Calculations on Ru4Zn2Si3 [P4/mmm] with DFT (r2SCAN) (remark: the magnetic order is undecided) yield a magnetic moment of 0.22 μB/formula unit.
With DFT (PBEsol), we obtain for V3Mn6AlGa2 [Immm] (remark: doubtful; another spin order may be lower) a total spin moment of 5.86 μB/formula unit.
Calculations on Mn7V4O16(OH)3 [P6_3mc] with r2SCAN+U+rVV10 (remark: the magnetic order is undecided) yield a net moment of 34.00 μB/formula unit.
With DFT (r2SCAN), we obtain for 2H-LiTaS2 a M_tot of 0.00 μB per formula unit.
With DFT (r2SCAN), we obtain for MnAgZnIn [P4mm] (remark: another spin order may be lower) a total magnetic moment per formula unit of 3.54 μB.
With DFT (r2SCAN), we obtain for cristobalite-type BAsO4 a magnetic moment of 0.00 μB per formula unit.
With DFT (PBEsol), we obtain for karelianite (V2O3) (remark: other calculations of this phase find no net moment) a total magnetic moment of 2.18 μB per formula unit.
Calculations on CrB-type YGe with DFT (r2SCAN) yield a total magnetic moment of 0.00 μB per formula unit.
With hybrid DFT (HSE06), we obtain for FeF2 [P42/mnm] (remark: not the ground state) a net magnetic moment of 4.00 μB/formula unit.
Calculations on CeNd2Os2 [Immm] with DFT (PBEsol) (remark: 4f moments left out) yield a total spin moment of 0.00 μB per formula unit.
Calculations on KCu2Cl4 [Fddd] with r2SCAN+U+rVV10 yield a magnetic moment of 1.00 μB per formula unit.
Calculations on Sn3WO6 [P-1] with hybrid DFT (HSE06) yield a total spin moment of 0.00 μB per formula unit.
Calculations on Y2PdGe2 [C2/m] with DFT (r2SCAN) yield a net moment per formula unit of 0.55 μB.
Calculations on Hf3Co2Ru [P4/mmm] with DFT (r2SCAN) yield a total spin moment of 2.01 μB per formula unit.
Calculations on MnNb4S8 [P6_3/mmc] with DFT (r2SCAN) yield a magnetic moment of 3.73 μB/formula unit.
With DFT (r2SCAN), we obtain for KSn2Ge3 [Amm2] a total magnetization per formula unit of 0.00 Bohr magnetons.
With vdW-DF-C09, we obtain for BaFe2P2O8 [P-1] (remark: other calculations of this phase find no net moment) a magnetic moment of 8.00 μB/formula unit.
Calculations on WTaIr2Co4 [Amm2] with PW91 (remark: doubtful; another spin order may be lower) yield a magnetic moment per formula unit of 0.57 μB.
With DFT (r2SCAN), we obtain for Na3In(PO4)2 [C2/m] a magnetic moment of 0.00 μB per formula unit.
Calculations on Sc2Cu2P3 [C2/m] with DFT (r2SCAN) yield a magnetic moment of 0.00 μB per formula unit.
With r2SCAN+rVV10, we obtain for Rb2AgSbCl6 [Fm-3m] a magnetic moment of 0.00 μB/formula unit.
Calculations on Fe2CoNi [P4/mmm] with DFT (PBE) yield a total spin moment of 8.20 μB/formula unit.
Calculations on CaAuBi [F-43m] with DFT (r2SCAN) yield a total magnetic moment of 0.00 μB per formula unit.
With DFT (r2SCAN), we obtain for Rh3InGeSe2 [R-3m] a magnetic moment of 0.00 μB per formula unit.